Task: estimate the r2SCAN result for HfP (hafnium monophosphide) (R3m).
Answer: compression modulus 151 GPa

Q: What does r2SCAN give for SrPtGe (P2$_{1}$3)?
A: The compression modulus is 78 GPa.